crystal, space group, case, functional, remark, result
LiSb3O8, P2_1/c, -, r²SCAN, -, shear modulus of elasticity 83 GPa; E 208 GPa
praseodymium orthoborate, P-1, -, HSE, -, cell volume per atom 12.8 A^3/atom
tungsten diarsenide, C2/m, "Pt dopant on a W site (PtW), dopant: Pt, 8.33%", r²SCAN, -, a-axis lattice constant 9.065 Å; cell length b 3.439 Å; cell parameter along the c axis 7.651 Å; mean distance between the dopant and its 11 nearest neighbours 2.910 Å; atomic volume change ΔΩ/Ω0 1.366 %
Si0.88Zr0.12O0.29N1.14 glass, -, -, r²SCAN+rVV10, a learned potential made the glass, dens. 3.309 g cm⁻³; E 205.599 GPa; cation coordination number (mean) 4.238; average bond length 1.799 Å; ΔE_form -1.470 eV per atom
CaIrO3, P6322, +1.5% biaxial strain in the (0001) plane, LDA, -, "density of states within about 0.2 eV of the Fermi energy 0.532 states/eV per atom; average in-plane normal stress (+ tensile, − compressive) 2.875 GPa"
Fe4Co3, R-3m, -, r²SCAN, -, shear modulus of elasticity 112 GPa; E 282 GPa; Poisson's ratio 0.26; crystallographic density Dx 8.32 g cm⁻³; inverse volume compressibility 198 GPa; A^U 0.49
tungstia, Pbcn, native O interstitial (O_i), r²SCAN with HSE06 band edges, further charges may be stable, (0/+2) transition level above the valence band 1.68 eV; (0/+2) transition level below the conduction band 1.20 eV; (−2/0) transition level above the valence band 2.34 eV; (−2/0) transition level below the conduction band 0.54 eV
TiNiSi-type YPdAl, -, -, r²SCAN, -, per-atom electron population of the occupied Y(4d) states 2.0; barycentre of the filled part of the Y 4d band referenced to the Fermi energy -2.45 eV; per-atom electron population of the occupied Pd(4d) states 9.3; barycentre of the filled part of the Pd 4d band referenced to the Fermi energy -3.87 eV; per-atom electron population of the occupied Al(3p) states 2.3; barycentre of the filled part of the Al 3p band referenced to the Fermi energy -2.67 eV